DFT results

TaNiSi (R-3m) / HSE06 / calculated energy band gap: 0.0 eV
Ca2CoIr2 (No. 71) / r2SCAN / elastic tensor component C11: 176 GPa / elastic tensor component C12: 120 GPa / elastic tensor component C13: 38.2 GPa / elastic tensor component C22: 233 GPa / elastic tensor component C23: 63.6 GPa / elastic tensor component C33: 143 GPa